Calculated properties

formula	symmetry	theory	result
SrPdWO₆	P312, trigonal	r²SCAN	highest linear electro-optical (Pockels) coefficient 1.02 pm/V; largest EO figure of merit n³r 14.6 pm/V; maximum electro-optic figure of merit n³r/ε (ε along the field) 0.88 pm/V
Cd4Al6O12S	I-43m	r²SCAN	highest linear electro-optical (Pockels) coefficient 2.16 pm/V; largest EO figure of merit n³r 11.6 pm/V; maximum electro-optic figure of merit n³r/ε (ε along the field) 1.74 pm/V; refractive index (RI) 1.753